{"compound": "Ga2BAlN3As", "space_group": "Pm, no. 6", "method": "r2SCAN-L", "remark": "doubtful: the cell and its end members may not have kept one structure", "ΔE_mix vs. Pm Ga3AlN3As and Pm B3AlN3As [meV/atom]": -94.57}